Computed values

Calculations on triclinic Ti5Ta4W2 (P-1) with r2SCAN yield a field gradient Vzz (W) of -7.68 ×10²¹ V/m² and a field gradient's asymmetry (W) of 0.64.
With r2SCAN+rVV10, we obtain for monoclinic HfNbTe4 (C2/m) a field gradient Vzz (Hf) of -14.8 ×10²¹ V/m², a field gradient's asymmetry (Hf) of 0.29, a quadrupole coupling size (Hf) of 1206 MHz, a highest NQR line (Hf) of 256 MHz, a field gradient Vzz (Nb) of -6.57 ×10²¹ V/m² and a field gradient's asymmetry (Nb) of 0.52.
Calculations on cubic La3Rh4Ge4 (I-43m) with r2SCAN yield a field gradient Vzz (La) of -30.6 ×10²¹ V/m², a field gradient's asymmetry (La) of 0.00, a quadrupole coupling size (La) of 153 MHz, a highest NQR line (La) of 32.7 MHz, a field gradient Vzz (Rh) of -1.25 ×10²¹ V/m² and a field gradient's asymmetry (Rh) of 0.00.
With r2SCAN, we obtain for tetragonal NiRhPt6 (P4/mmm) a field gradient Vzz (Ni) of -6.90 ×10²¹ V/m², a field gradient's asymmetry (Ni) of 0.00, a quadrupole coupling size (Ni) of 27.0 MHz, a highest NQR line (Ni) of 13.5 MHz, a field gradient Vzz (Rh) of -0.92 ×10²¹ V/m² and a field gradient's asymmetry (Rh) of 0.00.
Calculations on TaSeS (P3m1) with r2SCAN+rVV10 yield a field gradient Vzz (Ta) of -16.1 ×10²¹ V/m², a field gradient's asymmetry (Ta) of 0.00, a quadrupole coupling size (Ta) of 1234 MHz, a highest NQR line (Ta) of 264 MHz, a field gradient Vzz (Se) of -2.79 ×10²¹ V/m² and a field gradient's asymmetry (Se) of 0.00.
Calculations on triclinic Ce6CoBr10 (P-1) with r2SCAN+rVV10 yield a field gradient Vzz (Co) of 18.0 ×10²¹ V/m², a field gradient's asymmetry (Co) of 0.05, a quadrupole coupling size (Co) of 183 MHz and a highest NQR line (Co) of 39.2 MHz.
Calculations on orthorhombic La5Ge2Te2 (Cmce) with r2SCAN+rVV10 yield a field gradient Vzz (Ge) of 4.70 ×10²¹ V/m², a field gradient's asymmetry (Ge) of 0.66, a quadrupole coupling size (Ge) of 22.3 MHz, a highest NQR line (Ge) of 3.58 MHz, a field gradient Vzz (Te) of -2.26 ×10²¹ V/m² and a field gradient's asymmetry (Te) of 0.77.
Calculations on CmI2Cl (C2/m) with r2SCAN+rVV10 yield a field gradient Vzz (I) of -14.1 ×10²¹ V/m², a field gradient's asymmetry (I) of 0.11, a quadrupole coupling size (I) of 234 MHz, a highest NQR line (I) of 70.0 MHz, a field gradient Vzz (Cl) of -3.78 ×10²¹ V/m² and a field gradient's asymmetry (Cl) of 0.54.
With r2SCAN, we obtain for tetragonal BaAg2SnGe (P4/nmm) a field gradient Vzz (Ba) of 3.09 ×10²¹ V/m², a field gradient's asymmetry (Ba) of 0.00, a quadrupole coupling size (Ba) of 17.6 MHz, a highest NQR line (Ba) of 8.81 MHz, a field gradient Vzz (Sn) of -16.1 ×10²¹ V/m² and a field gradient's asymmetry (Sn) of 0.00.
Calculations on rhombohedral YSc3Au4 (R-3m) with r2SCAN yield a field gradient Vzz (Y) of -2.45 ×10²¹ V/m² and a field gradient's asymmetry (Y) of 0.00.
Calculations on rhombohedral Sr2CaGa2 (R-3m) with r2SCAN yield a field gradient Vzz (Sr) of 0.05 ×10²¹ V/m², a field gradient's asymmetry (Sr) of 0.00, a quadrupole coupling size (Sr) of 0.338 MHz, a highest NQR line (Sr) of 0.056 MHz, a field gradient Vzz (Ca) of 0.08 ×10²¹ V/m² and a field gradient's asymmetry (Ca) of 0.00.
With r2SCAN, we obtain for NbCrP (Pnma) a field gradient Vzz (Nb) of -3.29 ×10²¹ V/m², a field gradient's asymmetry (Nb) of 0.61, a quadrupole coupling size (Nb) of 25.5 MHz, a highest NQR line (Nb) of 4.11 MHz, a field gradient Vzz (Cr) of 1.70 ×10²¹ V/m² and a field gradient's asymmetry (Cr) of 0.17.
With r2SCAN+U+rVV10, we obtain for monoclinic Mn4(C2O4)(PO4)2·2H2O (P21/c) a field gradient Vzz (C) of 3.61 ×10²¹ V/m², a field gradient's asymmetry (C) of 0.32, a field gradient Vzz (P) of -1.44 ×10²¹ V/m² and a field gradient's asymmetry (P) of 0.52.
With r2SCAN, we obtain for Pd6Ag5Zn (Cmmm) a field gradient Vzz (Zn) of -1.29 ×10²¹ V/m², a field gradient's asymmetry (Zn) of 0.24, a quadrupole coupling size (Zn) of 3.82 MHz and a highest NQR line (Zn) of 1.13 MHz.
Calculations on rhombohedral KCeIn2Br6 (R3) with r2SCAN+U yield a field gradient Vzz (K) of 0.73 ×10²¹ V/m², a field gradient's asymmetry (K) of 0.00, a quadrupole coupling size (K) of 1.06 MHz and a highest NQR line (K) of 0.530 MHz.
With r2SCAN, we obtain for tetragonal Sr4InP (P4/mmm) a field gradient Vzz (Sr) of -2.33 ×10²¹ V/m², a quadrupole coupling size (Sr) of 17.2 MHz, a highest NQR line (Sr) of 2.86 MHz and a field gradient's asymmetry (In) of 0.00.
Calculations on monoclinic C16H13ClO2 (P21) with r2SCAN+rVV10 yield a field gradient Vzz (Cl) of 34.5 ×10²¹ V/m², a field gradient's asymmetry (Cl) of 0.11, a quadrupole coupling size (Cl) of 68.1 MHz and a highest NQR line (Cl) of 34.1 MHz.
Calculations on cubic Cr4RuRh (F-43m) with r2SCAN yield a field gradient Vzz (Cr) of -4.74 ×10²¹ V/m², a field gradient's asymmetry (Cr) of 0.01, a quadrupole coupling size (Cr) of 17.2 MHz, a highest NQR line (Cr) of 8.59 MHz, a field gradient Vzz (Ru) of -0.01 ×10²¹ V/m² and a field gradient Vzz (Rh) of 0.01 ×10²¹ V/m².
With r2SCAN+rVV10, we obtain for Ba2GeBi2 (P21/c) a field gradient Vzz (Ge) of 7.43 ×10²¹ V/m², a field gradient's asymmetry (Ge) of 0.85, a quadrupole coupling size (Ge) of 35.2 MHz and a highest NQR line (Ge) of 5.52 MHz.
Calculations on orthorhombic CoNiGa2 (Cmcm) with r2SCAN yield a field gradient Vzz (Co) of -0.27 ×10²¹ V/m², a field gradient's asymmetry (Co) of 0.19, a quadrupole coupling size (Co) of 2.76 MHz, a highest NQR line (Co) of 0.590 MHz, a field gradient Vzz (Ni) of -0.19 ×10²¹ V/m² and a field gradient's asymmetry (Ni) of 0.77.
Calculations on K2Cu3CoF12 (P-1) with r2SCAN+U yield a field gradient Vzz (K) of -2.18 ×10²¹ V/m², a field gradient's asymmetry (K) of 0.91, a quadrupole coupling size (K) of 3.18 MHz, a highest NQR line (K) of 1.80 MHz, a field gradient Vzz (Co) of 10.7 ×10²¹ V/m² and a field gradient's asymmetry (Co) of 0.26.
Calculations on telluronevskite (Bi3TeSe2) (P-3m1) with r2SCAN+rVV10 yield a field gradient Vzz (Te) of 2.84 ×10²¹ V/m² and a field gradient's asymmetry (Te) of 0.00.
Calculations on Ti3Nb2Mn (P21/m) with r2SCAN yield a field gradient Vzz (Mn) of -0.80 ×10²¹ V/m², a field gradient's asymmetry (Mn) of 0.88, a quadrupole coupling size (Mn) of 6.39 MHz and a highest NQR line (Mn) of 1.72 MHz.
With r2SCAN+rVV10, we obtain for cubic Sr3AlO (Pm-3m) a field gradient Vzz (Sr) of -8.51 ×10²¹ V/m², a field gradient's asymmetry (Sr) of 0.00, a quadrupole coupling size (Sr) of 62.7 MHz, a highest NQR line (Sr) of 10.5 MHz, a field gradient Vzz (Al) of 1.17 ×10²¹ V/m² and a field gradient's asymmetry (Al) of 0.00.
Calculations on tetragonal FeCo2Zn (P4/mmm) with r2SCAN yield a field gradient Vzz (Fe) of -3.47 ×10²¹ V/m², a field gradient's asymmetry (Fe) of 0.00, a field gradient Vzz (Co) of 4.36 ×10²¹ V/m², a field gradient's asymmetry (Co) of 0.56, a quadrupole coupling size (Co) of 44.3 MHz and a highest NQR line (Co) of 9.18 MHz.
With r2SCAN+rVV10, we obtain for rhombohedral NaCdCl3 (R-3) a field gradient Vzz (Cl) of -7.04 ×10²¹ V/m², a field gradient's asymmetry (Cl) of 0.48, a quadrupole coupling size (Cl) of 13.9 MHz and a highest NQR line (Cl) of 7.22 MHz.
With r2SCAN, we obtain for La3CuGe2 (Pnma) a field gradient Vzz (Cu) of 7.42 ×10²¹ V/m², a field gradient's asymmetry (Cu) of 0.10, a quadrupole coupling size (Cu) of 39.5 MHz and a highest NQR line (Cu) of 19.8 MHz.
With r2SCAN+rVV10, we obtain for C15H17NO5S2 (P21) a field gradient Vzz (N) of -6.84 ×10²¹ V/m², a field gradient's asymmetry (N) of 0.37, a quadrupole coupling size (N) of 3.38 MHz and a highest NQR line (N) of 2.85 MHz.
With r2SCAN, we obtain for rhombohedral SrEu2V2O8 (R-3m) a field gradient Vzz (Sr) of -12.7 ×10²¹ V/m², a field gradient's asymmetry (Sr) of 0.00, a quadrupole coupling size (Sr) of 93.5 MHz, a highest NQR line (Sr) of 15.6 MHz, a field gradient Vzz (Eu) of -24.8 ×10²¹ V/m² and a field gradient's asymmetry (Eu) of 0.00.
Calculations on Zr8Bi (I4/mmm) with r2SCAN yield a field gradient Vzz (Bi) of -12.1 ×10²¹ V/m², a field gradient's asymmetry (Bi) of 0.00, a quadrupole coupling size (Bi) of 123 MHz and a highest NQR line (Bi) of 20.5 MHz.
Calculations on hexagonal Hf3Zr3FeAl2 (P-62m) with r2SCAN yield a field gradient Vzz (Hf) of 3.55 ×10²¹ V/m², a field gradient's asymmetry (Hf) of 0.91, a quadrupole coupling size (Hf) of 289 MHz, a highest NQR line (Hf) of 56.5 MHz, a field gradient Vzz (Zr) of -8.78 ×10²¹ V/m² and a field gradient's asymmetry (Zr) of 0.36.
Calculations on tetragonal Y5CuAl4 (P4/mmm) with r2SCAN yield a field gradient Vzz (Cu) of -0.56 ×10²¹ V/m², a field gradient's asymmetry (Cu) of 0.00, a quadrupole coupling size (Cu) of 2.96 MHz and a highest NQR line (Cu) of 1.48 MHz.